{"compound": "Fr2Mg3H8", "space_group": "C2/m, #12", "method": "r²SCAN", "volume of the conventional unit cell (Z = 2) [Å³]": 452.1}
{"compound": "CaY5Mg6", "space_group": "Immm, #71", "method": "r²SCAN", "conventional cell volume [Å³]": 678.7, "number of atoms in the cell": 24}
{"compound": "Hg3PtO2Br2", "space_group": "C2/c, #15", "method": "r²SCAN+D4", "unit cell volume [Å³]": 649.9, "number of atoms in the cell": 32}
{"compound": "Cd3In2GaP3Se3", "space_group": "Cm", "method": "LDA", "cell volume [Å³]": 602.4, "number of atoms in the cell": 24}
{"compound": "Gd5GaAl2", "space_group": "I4/mcm, #140", "method": "PBE+U", "unit-cell volume [Å³]": 877.8, "number of atoms in the cell": 32}
{"compound": "Ga2Al3Sb5", "space_group": "I-4m2, #119", "method": "HISS", "cell volume V [Å³]": 574.9, "number of formula units Z": 2}
{"compound": "CsIrPtSiAs", "space_group": "C2221, #20", "method": "r²SCAN", "unit cell volume [Å³]": 484.8, "number of formula units Z": 4}
{"compound": "NiSi2", "space_group": "I4/mmm", "method": "SevenNet-l3i5 (machine-learned potential)", "remark": "doubtful: it relaxed to a cell whose proportions differ from the given one's by over 8%", "unit cell volume (Z = 2) [Å³]": 72.20, "volume per atom [Å³]": 12.03}
{"compound": "Mn2Fe2Co3", "space_group": "Cm, #8", "method": "MEAM (force field)", "volume of the conventional unit cell [Å³]": 162.0, "number of atoms in the cell": 14}
{"compound": "MgFeO4", "space_group": "Pnc2, #30", "method": "MACE-MPA-0 (machine-learned potential)", "unit-cell volume [Å³]": 128.8, "number of atoms in the cell": 12}
{"compound": "Cs2TlGe3F9", "space_group": "P1, #1", "method": "r²SCAN", "unit-cell volume [Å³]": 324.1, "number of formula units Z": 1, "volume per atom [Å³]": 21.61}
{"compound": "Ga6AlAs7", "space_group": "R3m, #160", "method": "GGA-PBEsol", "unit cell volume (hexagonal axes, 42 atoms) [Å³]": 954.2}